## TiNbAlC (P-6m2)
LDA results
unit cell volume: 109.9 Å³
number of formula units Z: 2
volume per atom: 13.74 Å³

## Ca2Pt2Sb (C2/c)
r²SCAN results
conventional cell volume (Z = 4): 446.0 Å³